Simulation summary

Q: What does r²SCAN give for Sc4Pb2N in I4/mmm?
A: The net spin magnetic moment including spin–orbit interaction is 0.55 μB per formula unit.

Q: What does r²SCAN give for hexagonal Pb3 Y5 in P63/mcm, #193?
A: The net spin magnetic moment including spin–orbit interaction is 0.64 μB per formula unit.

Q: What does r2SCAN+U give for RbPu4O12 in P-1?
A: The net spin magnetic moment including spin–orbit interaction is 6.65 μB per formula unit.

Q: What does r²SCAN give for NiIrGa in C2/m?
A: The net spin magnetic moment including spin–orbit interaction is 0.55 μB per formula unit.

Task: estimate the r²SCAN result for Ni5Sb in Cmmm.
Answer: net spin magnetic moment including spin–orbit interaction 1.26 μB per formula unit

Q: What does r²SCAN give for monoclinic Au4 Ba7 Zn1 in Cm, #8?
A: The net spin magnetic moment including spin–orbit interaction is 0.28 μB per formula unit.

Q: What does r2SCAN+U give for triclinic Bi2 O24 P6 V3 in P1, #1?
A: The net spin magnetic moment including spin–orbit interaction is 3.00 μB per formula unit.

Task: estimate the r²SCAN result for tetragonal Ag2 Al1 S4 Sn1 in I-4, #82.
Answer: net spin magnetic moment including spin–orbit interaction 0.98 μB per formula unit

Q: What does r2SCAN+rVV10 give for orthorhombic Ga1 Nb4 Se2 Te6 in Imm2, #44?
A: The net spin magnetic moment including spin–orbit interaction is 0.99 μB per formula unit.